## BaTi2O5 (Pnma), O_i defect, in the growth environment that most promotes this defect
r2SCAN with HSE06 band edges results
midgap formation energy: 1.96 eV

## Cs2Fe(SO4)2·2H2O (P-1)
r2SCAN+U results
volume per atom: 13.9 Å³ per atom